Calculated properties

crystal, space group, experiment, method, result
Na2Mn3I2Cl6, R-3m, -, r²SCAN+U+rVV10, electron density-of-states effective mass 7.1 m₀; effective DOS N_c (T = 300 K) 4.7e+20 per cm³; energy separation to the next conduction band of the same spin 0.00 eV; effective hole mass 2.1 m₀; hole density-of-states effective mass 3.9 m₀; effective density of states in the valence band at 300 K 2e+20 per cm³
Sr2GdBiO6, P2_1/c, -, r2SCAN, electron density-of-states effective mass 0.64 m₀; effective DOS N_c (T = 300 K) 1.3e+19 per cm³; energy separation to the next conduction band of the same spin 0.05 eV; effective hole mass 1.8 m₀; hole density-of-states effective mass 3.3 m₀; effective density of states in the valence band at 300 K 1.5e+20 per cm³
K3Ba2NpO6, C2/m, -, r2SCAN, electron density-of-states effective mass 7.9 m₀; effective DOS N_c (T = 300 K) 5.6e+20 per cm³; energy separation to the next conduction band of the same spin 0.00 eV; exchange splitting between the conduction band minima of the two spin channels 0.48 eV; effective hole mass 25 m₀; hole density-of-states effective mass 11 m₀
MnInO3, P-1, -, r²SCAN+U, electron density-of-states effective mass 7.3 m₀; effective DOS N_c (T = 300 K) 5e+20 per cm³; energy separation to the next conduction band of the same spin 1.64 eV; effective hole mass 3.0 m₀; hole density-of-states effective mass 3.3 m₀; effective density of states in the valence band at 300 K 1.5e+20 per cm³
AgMgVCl6, P-31c, -, r²SCAN+U, electron density-of-states effective mass 8.9 m₀; effective DOS N_c (T = 300 K) 6.6e+20 per cm³; energy separation to the next conduction band of the same spin 0.00 eV; effective hole mass 5.9 m₀; hole density-of-states effective mass 7.8 m₀; effective density of states in the valence band at 300 K 5.5e+20 per cm³
Si-I, -, hole mass 0.54 m_e, r2SCAN, electron density-of-states effective mass 1.1 m₀; effective DOS N_c (T = 300 K) 2.9e+19 per cm³; energy distance from the lowest conduction band to the next 0.13 eV; effective hole mass 0.30 m₀; hole density-of-states effective mass 1.2 m₀; effective density of states in the valence band at 300 K 3.1e+19 per cm³
Na4Ac3PuS8, R-3m, -, r²SCAN+rVV10, electron density-of-states effective mass 9.4 m₀; effective DOS N_c (T = 300 K) 7.3e+20 per cm³; energy separation to the next conduction band of the same spin 0.00 eV; exchange splitting between the conduction band minima of the two spin channels 0.70 eV; hole density-of-states effective mass 13 m₀; effective density of states in the valence band at 300 K 1.1e+21 per cm³
K4NaCu3F12, Im-3m, -, r2SCAN, electron density-of-states effective mass 1.2 m₀; effective DOS N_c (T = 300 K) 3.4e+19 per cm³; energy separation to the next conduction band of the same spin 0.63 eV; effective hole mass 0.84 m₀; hole density-of-states effective mass 4.0 m₀; effective density of states in the valence band at 300 K 2e+20 per cm³